{"compound": "ordered Ti₀.₅Hf₀.₅S₂", "space_group": "P3m1", "method": "PET-OMAD-S+D3(BJ) (machine-learned potential)", "volume of the conventional unit cell (6 atoms) [Å³]": 113.4}
{"compound": "YbHO", "space_group": "F4̄3m", "method": "r²SCAN+rVV10", "cell volume [Å³]": 136.2, "number of formula units Z": 4}